First-principles data

PtH₂Cl₆ (space group C2/c) by r2SCAN+rVV10 => me* at 3° from c 11 m_e, electron effective mass m* along a direction tilted 3° from the reciprocal axis a* 47 m_e